First-principles data

According to r2SCAN, Ni2SbAs3 [Pm, #6] has a plasma energy of 4.15 eV, a root mean square (RMS) electron velocity on the Fermi surface of 5.50 ×10⁵ m/s, a bulk resistivity × electron mean free path of 16.7 ×10⁻¹⁶ Ω m², a ħω_p,min of 3.49 eV, a maximum plasma energy ħω_p of 4.83 eV and a ρ × λ (best axis) of 13.6 ×10⁻¹⁶ Ω m². According to r2SCAN+rVV10, Ba2MnPt3Sb4 [P-4m2, #115] has a zz component of the Ba electric-field-gradient tensor in its principal axis system of 2.52 ×10²¹ V/m², an EFG asymmetry parameter η at the Ba site of 0.98, a Ba NQCC (absolute value) of 14.4 MHz, a highest pure quadrupole resonance frequency of barium of 8.27 MHz and an EFG asymmetry parameter η at the Mn site of 0.00.